Simulation summary

| Compound | Space group | Theory | Result |
|---|---|---|---|
| AmSI | R3̄m, no. 166 | r²SCAN+rVV10 | layer electron affinity 5.52 eV; layer net moment 6 μB per formula unit; layer thickness between outermost nuclei 7.51 Å; layer strain when freed 0.0 %; layer spacing in the crystal 10.76 Å; shortest contact between layers 4.20 Å |
| TlMnGe₂Cl₈ | P1̄, no. 2 | r²SCAN+U+rVV10 | layer electron affinity 5.81 eV; layer thickness between outermost nuclei 4.76 Å; layer spacing in the crystal 6.85 Å; shortest contact between layers 3.06 Å |